PBEsol+DMFT predicts that orthorhombic Co2Fe2NbZr (Imm2) has a Sommerfeld coefficient γ of 31.188 mJ/(mol K²). PBEsol+DMFT gives triclinic NiCu2Co2 (P1) a Sommerfeld coefficient γ of 119.80 mJ/(mol K²). PBEsol+DMFT predicts that orthorhombic HfNbB2 (Amm2) (remark: doubtful: differences from other cells or methods may come from unequal k-meshes, smearings or other settings) has a Sommerfeld coefficient γ of 3.420 mJ/(mol K²). PBEsol+DMFT gives orthorhombic Pt5PdTa4 (Amm2) a Sommerfeld coefficient γ of 13.53 mJ/(mol K²). PBEsol+DMFT predicts that orthorhombic Ti2WHfO8 (Cmmm) has a Sommerfeld coefficient γ of 22.86 mJ/(mol K²). PBEsol+DMFT predicts that tetragonal Al3Ru2 (I4/mmm) (-1.5% uniaxial strain along [100]) has a Sommerfeld coefficient γ of 3.010 mJ/(mol K²). PBEsol+DMFT predicts that tetragonal PtPdIr8 (P4/m) has a Sommerfeld coefficient γ of 28.08 mJ/(mol K²). PBEsol+DMFT gives the (100) surface of orthorhombic CuNi3 (Imm2) (3.7 Å film) a Sommerfeld coefficient γ of 159.36 mJ/(mol K²).